CaBiAsO$_{6}$ in P312
functional: PBEsol
conventional cell volume: 118.5 Å³
number of atoms in the cell: 9

CsNa$_{4}$Cu$_{3}$Cl$_{12}$ in Im$\bar{3}$
functional: r2SCAN+rVV10
conventional cell volume: 942.8 Å³
number of formula units Z: 2

Mg$_{2}$Sc$_{3}$SbO$_{9}$ in P3c1
functional: r2SCAN
conventional cell volume (30 atoms): 338.1 Å³

Ti4MoOs3 in Im-3m
functional: r2SCAN
conventional cell volume (16 atoms): 237.1 Å³

Hf3CoPt2SnSb2 in Imm2
functional: r2SCAN
conventional cell volume (18 atoms): 367.7 Å³

HfTiIr2 in Imma
functional: PBEsol
conventional cell volume: 253.5 Å³
number of formula units Z: 4

SiGe$_{9}$ in Cm
functional: GFN1-xTB (tight binding)
conventional cell volume (20 atoms): 482.3 Å³

Pd$_{4}$AuIn in C2/m
functional: SevenNet-l3i5 (machine-learned potential)
conventional cell volume (Z = 2): 199.9 Å³
volume per atom: 16.66 Å³

NiAgAl in I4mm
functional: PW91
conventional cell volume: 85.25 Å³
number of atoms in the cell: 6

Ba$_{3}$RuP$_{3}$ in P$\bar{1}$
functional: r2SCAN
conventional cell volume (28 atoms): 854.3 Å³

SrNiPdBi$_{2}$ in P2$_{1}$/m
functional: r2SCAN+rVV10
conventional cell volume: 235.3 Å³
number of atoms in the cell: 10

In$_{2}$AlSb$_{2}$As in Cm
functional: PET-MAD-S 1.6 (machine-learned potential)
conventional cell volume (12 atoms): 368.8 Å³

gamma′-tetrairon nitride
functional: PBEsol
conventional cell volume (Z = 1): 50.23 Å³
volume per atom: 10.05 Å³

Zn3Hg2S4Se in I-4m2
functional: r2SCAN
conventional cell volume: 451.6 Å³
number of formula units Z: 2
volume per atom: 22.58 Å³

In$_{3}$NPAs in P3m1
functional: PBEsol
conventional cell volume: 136.2 Å³
number of formula units Z: 1
volume per atom: 22.71 Å³

Ba$_{2}$Mg(BO$_{3}$)$_{2}$ in R$\bar{3}$m
functional: r2SCAN
conventional cell volume (hexagonal axes, Z = 3): 410.8 Å³

vacancy-ordered double perovskite rubidium hafnium chloride in Fm$\bar{3}$m
functional: PBEsol
conventional cell volume (Z = 4): 1024 Å³

PdTeSe in P3m1
functional: PBEsol
conventional cell volume: 64.13 Å³
number of atoms in the cell: 3

CaLaRhGe$_{2}$ in C2/m
functional: r2SCAN
conventional cell volume (20 atoms): 467.0 Å³

LiTi4N4 in I4/m
functional: PBEsol
conventional cell volume: 185.8 Å³
number of formula units Z: 2

titanium monosilicide (TiSi) in Cmmm
functional: PET-OMAD-S (machine-learned potential)
conventional cell volume (Z = 2): 56.38 Å³

LaAc2GaN3 in P21
functional: r2SCAN
conventional cell volume (28 atoms): 558.9 Å³
volume per atom: 19.96 Å³

SrSnBr4 in P4/nmm
functional: rev-vdW-DF2
conventional cell volume (Z = 2): 376.1 Å³
volume per atom: 31.34 Å³

Ti$_{6}$PtAu in Pm$\bar{3}$
functional: r2SCAN
conventional cell volume: 129.5 Å³
number of atoms in the cell: 8